crystal	space group	method	result
scheelite-type RbIO4	-	r2SCAN meta-GGA	cell volume (Z = 4) 457.4 Å³
PbTl2GeTe2	R3m	DFT-LDA	cell volume (hexagonal axes, Z = 3) 606.0 Å³
As2Sb2SeTe5	Pm	PBEsol+D3(BJ)	cell volume (10 atoms) 277.1 Å³
Fe2O3	C2/m	r2SCAN+U	cell volume 221.8 Å³; number of atoms in the cell 20
ordered CdS0.2Te0.2Se0.6	Cm	DFT (PBEsol)	cell volume (20 atoms) 452.5 Å³
MgCr3VSe8	R3m	DFT (PBEsol)	cell volume (hexagonal axes) 810.4 Å³; number of atoms in the cell 39
TiMoSe2Te2	P-6m2	optB88-vdW	cell volume 149.4 Å³; number of atoms in the cell 6; volume per atom 24.89 Å³
ZnTe5	Pmna	PET-OMAD-S (machine-learned potential)	cell volume (12 atoms) 331.3 Å³
Ag8Mg3Ga4IrF28	Pm	r2SCAN meta-GGA	cell volume (Z = 1) 573.8 Å³
LiNpO4	R-3m	r2SCAN meta-GGA	cell volume (hexagonal axes, 18 atoms) 201.6 Å³
hcp Pd	P63/mmc	optB88-vdW	cell volume (2 atoms) 30.66 Å³; volume per atom 15.33 Å³
NaNO2	Imm2	DFT (PBEsol)	cell volume (8 atoms) 107.0 Å³